Calculated properties

We ran r2SCAN on Ga deposited on Si(110) and found that its interfacial energy γ is 0.81 J/m2. We ran SevenNet-0 (machine-learned potential) on CoPt4Ni3 [I4/mmm] (at 4.5 GPa) and found that its average volume per atom is 13 Å³/atom. When NbMoTi2O8 [C222] is calculated with r2SCAN, the ΔH_f is -2.9 eV atom⁻¹. We ran r2SCAN on Hf5Ru4Al [P4/mmm] and found that its worst-axis ρ_0λ is 24.8 ×10⁻¹⁶ Ω m². We ran r2SCAN+U on Ta3VO8 [Cm] and found that its distance between the nearest tantalum and oxygen atoms is 1.78 angstrom and its distance between the nearest vanadium and oxygen atoms is 1.98 angstrom. When BaSr3Ca2Mo2O12 [R3m] is calculated with r2SCAN, the m_e* is 1.00 mₑ. When Ca2GaGe [Amm2] is calculated with r2SCAN, the imaginary part of the interband dielectric function at 0.5 eV is 1.9, the imaginary part of the interband dielectric function at 0.75 eV is 4.4, the imaginary part of the interband dielectric function at 1 eV is 8.5, the imaginary part of the interband dielectric function at 1.25 eV is 7.3, the imaginary part of the interband dielectric function at 1.5 eV is 12 and the imaginary part of the interband dielectric function at 2 eV is 21. We ran r2SCAN+rVV10 on Li2HgSn2F12 [Cmm2] and found that its ΔH_f is -2.6 eV atom⁻¹. When Sr2RhPdGa4 [Amm2] is calculated with r2SCAN, the worst-axis ρ_0λ is 23.0 ×10⁻¹⁶ Ω m². When WOBr4 [I4] (T = 600 K) is calculated with r2SCAN+rVV10, the median phonon group velocity (heat-carrying modes, κ_max direction) is 3.2 km/s and the median relaxation time τ of the heat carriers in the direction of maximum thermal conductivity is 1.7 ps. When ordered Zr0.2Ti0.8Se2 [P-3m1] is calculated with rVV10, the DOS within ~0.4 eV of E_F is 0.404 states/eV per atom. We ran r2SCAN on Sc6AsSe2S3 [C2/m] and found that its distance between the nearest scandium and sulfur atoms is 2.57 angstrom, its distance between the nearest scandium and arsenic atoms is 2.68 angstrom and its distance between the nearest scandium and selenium atoms is 2.77 angstrom. We ran r2SCAN+rVV10 on C5H7Cl2N5 [Pnma] and found that its number of 3p electrons per chlorine atom in filled states is 5.7 and its band center ε_3p − E_VBM of occupied Cl states is -0.93 eV. When CdSnSe2 [P4/mmm] is calculated with HSEsol, the DOS within ~0.2 eV of E_F is 0.146 states/eV per atom. We ran r2SCAN on Mg2PdGa2 [C2/m] and found that its average Mg Bader charge is 1.56 e, its average Pd Bader charge is -1.60 e and its average Ga Bader charge is -0.76 e. When LuNiAs [P63/mmc] is calculated with PBEsol, the Voigt–Reuss–Hill shear modulus is 56.15 GPa, the E_Hill is 146.4 GPa, the elastic constant C11 is 240.6 GPa, the elastic constant C12 is 121.9 GPa, the elastic constant C13 is 80.71 GPa and the elastic constant C33 is 136.2 GPa. When Rb2TiTeO6 [R3] is calculated with HSE06, the average volume per atom is 16 Å³/atom. We ran r2SCAN on KBaHg6 [P-6m2] and found that its Ba quadrupolar coupling magnitude is 7.59 MHz and its position of the highest-frequency peak in the barium NQR spectrum is 3.79 MHz. We ran r2SCAN with spin–orbit coupling on conduction-band electrons in SrCaMgP2 [Cmc21] and found that its thermopower at 600 K for a doping level of 1e+18 cm⁻³ is -494 uV/K, its thermopower at 600 K for a doping level of 1e+19 cm⁻³ is -298 uV/K, its thermopower at 600 K for a doping level of 1e+20 cm⁻³ is -127 uV/K and its thermopower at 600 K for a doping level of 1e+21 cm⁻³ is -54 uV/K. When Ti3ON [R3c] is calculated with r2SCAN, the average Bader volume of Ti is 11.5 Å3, the average Bader volume of O is 9.7 Å3 and the average Bader volume of N is 11.4 Å3. When the W(111)/1L-GaTe contact is calculated with r2SCAN+rVV10 with HSE06 band edges (remark: the sheet didn't stay whole; this method failed a lab check: a barrier's change between two contacts, against spectra), the electron Schottky barrier is 1.09 eV and the hole Schottky barrier is 1.032 eV. When RuIr2Ga3 [Cmmm] is calculated with r2SCAN, the ΔH_f is -0.5 eV atom⁻¹. We ran r2SCAN+rVV10 and r2SCAN on GaSiAsTe [P3m1] and found that its hole polaron coupling constant (Froehlich alpha) is 0.129, its E_b (hole polaron) is 3.8 meV, its hole polaron effective mass is 0.24 mₑ and its mean longitudinal optical phonon energy is 29 meV. We ran r2SCAN on Rh2O3 [R-3c] and found that its constant-volume specific heat (Cv, 298 K) is 0.350 J g⁻¹ K⁻¹. When Ba3SrSi8O8N8 [P1] is calculated with r2SCAN (remark: signs depend on the cell's orientation), the second-order nonlinear coefficient d13 is 0.80 pm/V, the second-order nonlinear coefficient d12 is 0.77 pm/V, the second-order nonlinear coefficient d11 is -0.74 pm/V, the second-order nonlinear coefficient d32 is 0.12 pm/V, the second-order nonlinear coefficient d16 is 0.10 pm/V and the second-order nonlinear coefficient d33 is -0.10 pm/V. When SrCuScSeS2 [Cmcm] is calculated with r2SCAN, the high-frequency dielectric constant is 6.98, the ionic contribution to the dielectric constant is 11.9, the optical index n is 2.64, the birefringence Δn is 0.368, the reflectance in the transparent region below the gap is 0.203 and the electronic polarizability α_e is 20.3 Å³ per formula unit. When Ba2InO3I [P4/nmm] is calculated with r2SCAN+rVV10, the ΔH_f is -2.4 eV atom⁻¹. We ran HSE06 on Rh3Al5 [Cmm2] and found that its calculated band gap is 0.0 eV. We ran LDA on Pb3S2Se [C2/c] (-2.4% equibiaxial strain in (001)) and found that its average volume per atom is 25 Å³/atom. When ScAl4Sb3P2 [P1] is calculated with PBEsol, the longitudinal wave speed c_L in a polycrystal is 4.821 km/s, the polycrystalline shear wave velocity is 2.296 km/s and the Debye temperature from elastic constants is 259.1 K. We ran r2SCAN+rVV10 with HSE06 band edges on the SrMg2Bi2(10-11)/Sm2O2Se(01-11) interface (remark: 4f levels left out) and found that its valence band lineup (SrMg2Bi2 measured from Sm2O2Se) is 1.92 eV and its conduction band lineup (SrMg2Bi2 measured from Sm2O2Se) is -0.48 eV. We ran HSE06 with spin–orbit coupling on GeSb2Te4 [R3m] and found that its equilibrium electron-hole pair density of the undoped crystal at 300 K is 8e+18 per cm³, its equilibrium electron-hole pair density of the undoped crystal at 600 K is 2e+19 per cm³ and its equilibrium electron-hole pair density of the undoped crystal at 900 K is 4.2e+19 per cm³.